DFT results

1. CaB2C6 [Fmm2, No. 42]: strained cells' levels (r2SCAN, without spin-orbit coupling) electron deformation potential 3.7 eV
2. Zn4SbPI2 [I-42m, No. 121], temperature: 900, bands: hse06, carriers: electrons, doping: 19: strained cells' levels (r2SCAN, without spin-orbit coupling) electron deformation potential 0.8 eV
3. Zn2BiSb3 [P4_1, No. 76], temperature: 600, bands: hse06, carriers: electrons, doping: 19: strained cells' levels (r2SCAN, without spin-orbit coupling) electron deformation potential 1.4 eV
4. CsSn3BiSb2 [Pnma], temperature: 900, bands: hse06, carriers: electrons, doping: 19: strained cells' levels (r2SCAN, without spin-orbit coupling) electron deformation potential 1.9 eV